DFT results

Crystal	Space group	System	Method	ω at 50% κph accumulation [1/cm]	ω at 90% κph accumulation [1/cm]
GaInCu2Te4	#121	at 600 K	r²SCAN+rVV10	31	75